DFT results

Compound	Symmetry	Functional	E_above_hull [meV/atom]	Cohesive energy [eV/atom]	Electronic density of states at the Fermi level N(E_F) [per eV per atom]	Sommerfeld parameter γ from the bare DOS at E_F [mJ/(mol K²)]	Density [g/cc]
YNi4Ga8	I4/mmm	r²SCAN	63	3.94	0.32	9.9	7.94